Task: estimate the r2SCAN + SOC result for Na2TlSbBr6 (R3).
Answer: spin splitting ΔEVB 9 meV, valence-band linear Rashba/Dresselhaus spin-splitting coefficient 0.22 eV Å, conduction band spin-splitting energy 130 meV and CB spin-splitting coefficient α 0.66 eV Å

Q: What does r2SCAN + SOC give for Cs2SrCd2S4 (C2/m)?
A: The spin splitting ΔEVB is 0.00 meV, the valence-band linear Rashba/Dresselhaus spin-splitting coefficient is 0.00 eV Å, the conduction band spin-splitting energy is 0.00 meV and the CB spin-splitting coefficient α is 0.00 eV Å.

Task: estimate the r2SCAN + SOC result for Ag2CuRhCl6 (P1).
Answer: spin splitting ΔEVB 20 meV, valence-band linear Rashba/Dresselhaus spin-splitting coefficient 0.12 eV Å and conduction band spin-splitting energy 2 meV

Task: estimate the r2SCAN + SOC result for Ba3Al2As4 (Pnma).
Answer: spin splitting ΔEVB 0.00 meV, valence-band linear Rashba/Dresselhaus spin-splitting coefficient 0.00 eV Å, conduction band spin-splitting energy 0.00 meV and CB spin-splitting coefficient α 0.00 eV Å